First-principles data

crystal & symmetry & functional & remark & ω_max(Γ) [cm-1] \\
\hline
YAlN2 & P3m1 & PET-OMAD-S (machine-learned potential) & without LO-TO splitting & 698 \\